Within r²SCAN+rVV10, Ag2MgSiSe4 (space group #121) is found to have a maximum directional lattice thermal conductivity at 300 K from the Boltzmann transport equation with r2SCAN of 0.75 W m⁻¹ K⁻¹.

Within DFT-r2SCAN, ZrWRe2N6 (space group #38) (temperature: 300) (remark: without scattering by electrons) is found to have a maximum directional lattice thermal conductivity at 300 K from the Boltzmann transport equation with r2SCAN of 71.83 W m⁻¹ K⁻¹, an isotropic average of the lattice thermal conductivity tensor at 300 K without isotopic disorder (phonon Boltzmann equation, r2SCAN meta-GGA) of 60.55 W m⁻¹ K⁻¹, an a-axis lattice thermal conductivity at 300 K (r2SCAN, phonon BTE) of 23.50 W m⁻¹ K⁻¹, a lattice contribution to the thermal conductivity along b at 300 K (Boltzmann transport, r2SCAN meta-GGA) of 71.83 W m⁻¹ K⁻¹ and a lattice thermal conductivity κL in the c direction at 300 K from the phonon BTE with the r2SCAN functional of 71.18 W m⁻¹ K⁻¹.

Al5As3S3 (space group #25) was studied in DFT-r2SCAN, where its maximum directional lattice thermal conductivity at 300 K from the Boltzmann transport equation with r2SCAN equals 34.15 W m⁻¹ K⁻¹.

IrSbAs (space group #14) (temperature: 300) was studied in r²SCAN+rVV10, where its maximum directional lattice thermal conductivity at 300 K from the Boltzmann transport equation with r2SCAN equals 26.53 W m⁻¹ K⁻¹, its isotropic average of the lattice thermal conductivity tensor at 300 K without isotopic disorder (phonon Boltzmann equation, r2SCAN meta-GGA) equals 25.95 W m⁻¹ K⁻¹, its 4-phonon to total scattering rate ratio for heat-carrying modes (phonon BTE, r2SCAN, 300 K) equals 2.4 %, its MFP below which phonons contribute 50% of κ_lat at 300 K (r²SCAN, BTE) equals 132.1 nm, its a-axis lattice thermal conductivity at 300 K (r2SCAN, phonon BTE) equals 25.32 W m⁻¹ K⁻¹ and its lattice contribution to the thermal conductivity along b at 300 K (Boltzmann transport, r2SCAN meta-GGA) equals 25.82 W m⁻¹ K⁻¹.